* Sc4AsS2 (Cmcm, orthorhombic), (100) slab, top layer Sc4AsS2, then Sc4AsS2: DFT-r2SCAN surface energy 1.51 J/m2
* thallium gadolinium sulfide (Tl3GdS3) (P21/m, monoclinic): DFT-HSE06 theoretical band gap 1.58 eV
* CsPbPO4 (Pnma, orthorhombic): DFT-r2SCAN rms displacement along one axis at 0 K (Cs) 0.047 Å, rms displacement along one axis at 0 K (Pb) 0.039 Å, rms displacement along one axis at 0 K (P) 0.047 Å, rms displacement along one axis at 0 K (O) 0.069 Å
* CaBi intermetallic (P63/mmc, hexagonal), -1.6% biaxial strain in the (0001) plane: MN12-SX theoretical band gap 0.00 eV
* TaNi2Ru intermetallic (I4/mmm, tetragonal): DFT-r2SCAN unscreened plasma energy of free electrons 3.68 eV, least unscreened plasma energy over polarisations 3.59 eV, lowest plasmon 16.60 eV, sunlight absorbed by an opaque piece 40 %, daylight through a 10 nm film 13 %, width of hyperbolic range 0.00 eV
* strontium calcium manganese phosphide (SrCaMn4P4) (Cmmm, orthorhombic): DFT-PBEsol mean distance from Sr to its 16 nearest neighbours 3.196 Å
* CuNi/a-SiO2 interface: DFT-r2SCAN (remark: a learned potential made the glass) effective work function 4.18 eV, work function of the parted electrode 4.53 eV, unrelaxed work of separation 0.467 J/m²
* Li2MnH5 (Pmn21): DFT-r2SCAN energy above hull 43 meV/atom, cohesive energy 2.47 eV/atom, density 2.25 g/cm³
* barium chromium tin fluoride (BaCrSn2F8) (P-1, triclinic), at 300 K: r2SCAN+U+rVV10 frequency below which heat is carried (50%) 40 cm-1, frequency below which heat is carried (90%) 205 cm-1
* Nb2TiSiC4 (P3m1, trigonal), +2.4% uniaxial strain along [11-20], other dimensions held: DFT-PBEsol lowest optical phonon at the zone centre (negative if imaginary) 87.87 cm⁻¹
* V4Al23 intermetallic (P63/mmc, hexagonal), at 600 K: DFT-r2SCAN (remark: metallic, and in good metals electrons carry most of the heat; the lattice part leaves out scattering by electrons, so may be too high) lattice thermal conductivity (a) 2.2 W/(m K), lattice thermal conductivity (b) 2.2 W/(m K), lattice thermal conductivity (c) 2.1 W/(m K)
* Ruddlesden-Popper Ba2RuO4: DFT-r2SCAN formation energy -2.26 eV/atom
* potassium sodium plutonium bromide (KNaPu2Br8) (P2/m, monoclinic): r2SCAN+U formation energy -1.93 eV/atom
* zirconium aluminum silicide (ZrAl2Si) (Cmcm, orthorhombic): DFT-r2SCAN states at the Fermi level 0.27 per eV per atom
* paraelectric antimony sulfoiodide, p-type transport: HSE06 + spin-orbit coupling Seebeck coefficient at 900 K (doping 1e+18 per cm³) 765 μV/K, Seebeck coefficient at 900 K (doping 1e+19 per cm³) 567 μV/K, Seebeck coefficient at 900 K (doping 1e+20 per cm³) 370 μV/K, Seebeck coefficient at 900 K (doping 1e+21 per cm³) 183 μV/K
* R3m MoS2(0001) on R-3m MgCN2(01-12): r2SCAN+rVV10 work of separation 0.33 J/m², shortest distance across 3.05 Å, interface dipole 0.15 eV
* Ni3InSn2 intermetallic (P6/mmm, hexagonal): DFT-PBEsol phonon-limited resistivity at 300 K 8.3 μΩ cm
* calcium manganese selenide (CaMn4Se8) (R-3m, rhombohedral): DFT-HSE06 theoretical band gap 0.00 eV
* phenacite-type germanium nitride, Si-for-N substitution, site 6h at 0.33 0.3 0.25: r2SCAN with HSE06 band edges zero phonon line (hole capture at charge -1) 3.23 eV, relaxation energy (hole capture at charge -1) 0.73 eV, mean phonon energy (hole capture at charge -1) 58 meV, lower bound on the Huang Rhys factor (hole capture at charge -1) 12.4, classical barrier to nonradiative capture (hole capture at charge -1) 2.17 eV, emission peak if radiative (hole capture at charge -1) 2.51 eV
* antiperovskite FeCo3N, +2.4% uniaxial strain along [110]: DFT-PBEsol density 8.108 g/cm³, mean distance to the nearest neighbour 1.992 Å, shortest distance from N to its first shell of neighbours 1.834 Å, longest distance from N to its first shell of neighbours 1.856 Å, mean transverse strain -0.718 %
* francium copper oxide (FrCuO2) (Cmcm, orthorhombic): r2SCAN + spin-orbit coupling valence spin splitting 0.00 meV, valence spin splitting coefficient α 0.00 eV Å, conduction spin splitting 0.00 meV, conduction spin splitting coefficient α 0.00 eV Å
* gallium aluminum oxide (GaAl3O6) (P-1, triclinic), O vacancy defect, site 2i at 0.12 0.83 0.67: r2SCAN with HSE06 band edges (remark: further charges may be stable) transition level above valence band (+2/0) 2.79 eV, transition level below conduction band (+2/0) 2.98 eV
* La3Y2Sn3 intermetallic (P63/mcm, hexagonal): DFT-r2SCAN bulk modulus 52 GPa
* Sr3Mn2Sb2Te2 (R-3m, rhombohedral): r2SCAN+rVV10 volume 31.9 Å³/atom
* TiTaCo2Al4 (Pmm2), -0.75% biaxial strain in the (010) plane: DFT-r2SCAN lattice constant a 2.866 Å, lattice constant b 4.342 Å, lattice constant c 8.901 Å, density 6.816 g/cm³, mean distance to the nearest neighbour 2.491 Å, shortest distance from Al to its first shell of neighbours 2.406 Å
* InGa3As2Sb2 (R3m, rhombohedral): PET-OMat-S (machine-learned potential) lowest optical phonon at the zone centre (negative if imaginary) 22.55 cm⁻¹
* Gd5As2O10Cl (C2/m): DFT-r2SCAN distance to the next valence band of its spin 0.00 eV
* zirconium niobium aluminum boride (ZrNb2AlB8) (P6/mmm, hexagonal): DFT-r2SCAN reflectance (450 nm) 50 %, reflectance (550 nm) 54 %, reflectance (633 nm) 57 %, reflectance (650 nm) 57 %
* silver telluride (AgTe) (C2/m, monoclinic): r2SCAN+rVV10 interband ε2 (0.5 eV) 22, interband ε2 (0.75 eV) 9.3, interband ε2 (1 eV) 5.1, interband ε2 (1.25 eV) 3.9, interband ε2 (1.5 eV) 2.9, interband ε2 (2 eV) 3.4
* platinum zinc germanide (Pt6Zn5Ge) (Immm, orthorhombic): DFT-r2SCAN states at the Fermi level per eV per atom of its element (Pt 5d) 0.20, states at the Fermi level per eV per atom of its element (Zn 3d) 0.008, states at the Fermi level per eV per atom of its element (Ge 4s) 0.10, states at the Fermi level per eV per atom of its element (Ge 4p) 0.28
* Sc6PdPt5 intermetallic (Cmmm, orthorhombic): DFT-r2SCAN reflectance (450 nm) 16 %, reflectance (550 nm) 54 %, reflectance (633 nm) 59 %, reflectance (650 nm) 62 %
* antiperovskite Sr3GeO (Pnma, orthorhombic): HSE06 + spin-orbit coupling undoped carriers of each sign (600 K) 2.2e+16 per cm³, undoped carriers of each sign (900 K) 5.1e+17 per cm³